Calculated properties

optB88-vdW gives V3S2 (I4/mmm) a lowest optical phonon frequency at Γ (imaginary shown as negative) of 73.95 cm-1. r2SCAN+rVV10 predicts that Sn2Te3 (Pnma) has a m*_h,b of 0.18 m_e, an effective hole mass along the crystallographic c axis of 0.25 m_e and a m_h* along a of 0.58 m_e. r2SCAN meta-GGA gives LiB(OH)4 (Pbca) a d_NN(H–O) of 0.97 angstrom, a d_NN(B–O) of 1.46 angstrom and a d_NN(Li–O) of 1.93 angstrom. optB88-vdW gives zinc on the indium site (site 1 of 3) in AuInBi (P3m1) (site fraction 1/12) a near-Fermi-level density of states (DOS, window half-width ≈ 0.4 eV) of 0.403 states/eV per atom. HSE06 hybrid DFT predicts that ordered In0.8Al0.2P0.8As0.2 (Imm2) ((010) in-plane biaxial strain of +1.5%) has a lowest optical phonon frequency at Γ (imaginary shown as negative) of 54.16 cm-1. r2SCAN meta-GGA gives Ba2Mn3Sb2O2 (I4/mmm) a percent a-axis strain at 1% volumetric strain of 0.23 and a percent change in lattice parameter c per 1% change in volume of 0.54. HSE06 hybrid DFT predicts that Ta4Co5As5 (I-4) has a computed band gap E_g of 1.9 eV. HSE06 hybrid DFT predicts that cobalt on the magnesium site in MgAl2TiO6 (R3) has a transition level ε(+/2+) measured from the VBM of 0.67 eV, a transition level ε(+/2+) measured down from the CBM of 4.57 eV, a transition level ε(0/+) measured from the VBM of 1.79 eV, a transition level ε(0/+) measured down from the CBM of 3.45 eV, a transition level ε(−/0) measured from the VBM of 5.02 eV and a transition level ε(−/0) measured down from the CBM of 0.22 eV.